r²SCAN + SOC predicts that ScAgTe₂ (P3̄m1) (remark: The undoped crystal's own electrons and holes change the coefficient by 10 μV/K or more up to 10¹⁸ per cm³ at 300 K, up to 10¹⁹ at 600 K and up to 10²⁰ at 900 K, and the second set's often at heavier doping and lower temperature too. Those values hang on the gap, and on giving electrons and holes the same relaxation time. r2SCAN usually makes a gap too narrow. HSE06 gives these bands a gap of 0.52 eV) has an intrinsic Seebeck coefficient along the a axis at 300 K of 124 μV/K, an intrinsic Seebeck coefficient along the a axis at 600 K of 53 μV/K, an intrinsic Seebeck coefficient along the a axis at 900 K of 24 μV/K, a S_c (undoped, 300 K) of -19 μV/K, a S_c (undoped, 600 K) of -9 μV/K and a S_c (undoped, 900 K) of 60 μV/K.
r²SCAN + SOC gives Sc₂GeTe₄ (C2/m) (remark: The undoped crystal's own electrons and holes change the coefficient by 10 μV/K or more up to 10¹⁹ per cm³ at 600 K and up to 10²⁰ at 900 K, and the second set's often at heavier doping and lower temperature too. Those values, of which some even have their sign reversed, hang on the gap, and on giving electrons and holes the same relaxation time. r2SCAN usually makes a gap too narrow. HSE06 gives these bands a gap of 0.66 eV) a thermoelectric power of the undoped crystal along its lowest-resistivity direction at 600 K of 32 μV/K, a thermoelectric power of the undoped crystal along its lowest-resistivity direction at 900 K of 42 μV/K, an intrinsic S at T = 300 K along the principal axis with the second-largest σ of -304 μV/K, an intrinsic S at T = 600 K along the principal axis with the second-largest σ of -107 μV/K and an intrinsic S at T = 900 K along the principal axis with the second-largest σ of -41 μV/K.
r²SCAN + SOC predicts that Ga₂Ca₅As₆ (Pbam) (remark: The undoped crystal's own electrons and holes change the coefficient by 10 μV/K or more up to 10¹⁹ per cm³ at 600 K and up to 10²⁰ at 900 K, and the second set's often at heavier doping and lower temperature too. Those values, of which some even have their sign reversed, hang on the gap, and on giving electrons and holes the same relaxation time. r2SCAN usually makes a gap too narrow. HSE06 gives these bands a gap of 0.69 eV) has a thermoelectric power of the undoped crystal at 600 K of -72 μV/K and a thermoelectric power of the undoped crystal at 900 K of -46 μV/K.
HSE06 + SOC gives AgSrAs (P6₃/mmc) a thermoelectric power of the undoped crystal at 300 K of -274 μV/K, a thermoelectric power of the undoped crystal at 600 K of -159 μV/K and a thermoelectric power of the undoped crystal at 900 K of -88 μV/K.
r²SCAN + SOC predicts that La₂H₅ (I4₁/amd) (remark: The undoped crystal's own electrons and holes change the coefficient by 10 μV/K or more up to 10²¹ per cm³ at 300 K, up to 10²¹ at 600 K and up to 10²¹ at 900 K, and the second set's often at heavier doping and lower temperature too. Those values, of which some even have their sign reversed, hang on the overlap, and on giving electrons and holes the same relaxation time. r2SCAN can close a real gap. HSE06 gives these bands no gap) has a thermoelectric power of the undoped crystal at 300 K of -6 μV/K, a thermoelectric power of the undoped crystal at 600 K of -12 μV/K and a thermoelectric power of the undoped crystal at 900 K of -15 μV/K.
r²SCAN + SOC gives stannite SnCdAg₂S₄ (remark: The undoped crystal's own electrons and holes change the coefficient by 10 μV/K or more up to 10¹⁸ per cm³ at 600 K and up to 10¹⁹ at 900 K, and the second set's often at heavier doping and lower temperature too. Those values, of which some even have their sign reversed, hang on the gap, and on giving electrons and holes the same relaxation time. r2SCAN usually makes a gap too narrow. HSE06 gives these bands a gap of 1.31 eV) an intrinsic Seebeck coefficient along the a axis at 600 K of -385 μV/K, an intrinsic Seebeck coefficient along the a axis at 900 K of -250 μV/K, a S_c (undoped, 600 K) of -377 μV/K and a S_c (undoped, 900 K) of -262 μV/K.
r²SCAN + SOC gives ScAuBaSe₃ (P2₁/m) (remark: The undoped crystal's own electrons and holes change the coefficient by 10 μV/K or more up to 10¹⁹ per cm³ at 600 K and up to 10²⁰ at 900 K, and the second set's often at heavier doping and lower temperature too. Those values, of which some even have their sign reversed, hang on the gap, and on giving electrons and holes the same relaxation time. r2SCAN usually makes a gap too narrow. HSE06 gives these bands a gap of 0.87 eV) an intrinsic S at T = 300 K along the principal axis with the smallest σ of 378 μV/K, an intrinsic S at T = 600 K along the principal axis with the smallest σ of 260 μV/K and an intrinsic S at T = 900 K along the principal axis with the smallest σ of 153 μV/K.
HSE06 + SOC predicts that Ag2ZnSnTe4 (I-4) has an intrinsic Seebeck coefficient along the a axis at 600 K of -314 μV/K, an intrinsic Seebeck coefficient along the a axis at 900 K of -159 μV/K, a S_c (undoped, 600 K) of -262 μV/K and a S_c (undoped, 900 K) of -76 μV/K.
HSE06 + SOC gives Zn₂GeSiAs₄ (I4̄) an intrinsic Seebeck coefficient along the a axis at 900 K of -237 μV/K and a S_c (undoped, 900 K) of -193 μV/K.
r²SCAN + SOC predicts that Cu2TiTe3 (C2/m) (remark: The undoped crystal's own electrons and holes change the coefficient by 10 μV/K or more up to 10²⁰ per cm³ at 300 K, up to 10²⁰ at 600 K and up to 10²⁰ at 900 K, and the second set's often at heavier doping and lower temperature too. Those values hang on the overlap, and on giving electrons and holes the same relaxation time. r2SCAN can close a real gap) has a thermoelectric power of the undoped crystal at 300 K of 22 μV/K, a thermoelectric power of the undoped crystal at 600 K of 20 μV/K and a thermoelectric power of the undoped crystal at 900 K of 30 μV/K.
r²SCAN + SOC gives BiSr₄AsO (I4mm) a thermoelectric power of the undoped crystal at 600 K of -122 μV/K and a thermoelectric power of the undoped crystal at 900 K of -107 μV/K.
HSE06 + SOC gives Ta₂MgS₄ (Imm2) a S_c (undoped, 300 K) of -248 μV/K, a S_c (undoped, 600 K) of -140 μV/K and a S_c (undoped, 900 K) of -79 μV/K.
r²SCAN + SOC gives Ba₂S₃ (I4₁md) a thermoelectric power of the undoped crystal at 900 K of -472 μV/K.
r²SCAN + SOC predicts that TaAlS₄ (P2/m) (remark: The undoped crystal's own electrons and holes change the coefficient by 10 μV/K or more up to 10¹⁸ per cm³ at 300 K, up to 10²⁰ at 600 K and up to 10²⁰ at 900 K, and the second set's often at heavier doping and lower temperature too. Those values, of which some even have their sign reversed, hang on the gap, and on giving electrons and holes the same relaxation time. r2SCAN usually makes a gap too narrow. HSE06 gives these bands a gap of 0.55 eV) has an intrinsic S at T = 300 K along the principal axis with the smallest σ of -25 μV/K, an intrinsic S at T = 600 K along the principal axis with the smallest σ of 185 μV/K and an intrinsic S at T = 900 K along the principal axis with the smallest σ of 239 μV/K.
HSE06 + SOC predicts that BiKSe₂ (R3̄m) has a thermoelectric power of the undoped crystal at 900 K of -408 μV/K.
r²SCAN + SOC gives BaInGeF (P4/nmm) (remark: The undoped crystal's own electrons and holes change the coefficient by 10 μV/K or more up to 10²⁰ per cm³ at 300 K, up to 10²¹ at 600 K and up to 10²¹ at 900 K, and the second set's often at heavier doping and lower temperature too. Those values, of which some even have their sign reversed, hang on the overlap, and on giving electrons and holes the same relaxation time. r2SCAN can close a real gap. HSE06 gives these bands no gap) an intrinsic Seebeck coefficient along the a axis at 600 K of 7 μV/K and an intrinsic Seebeck coefficient along the a axis at 900 K of 14 μV/K.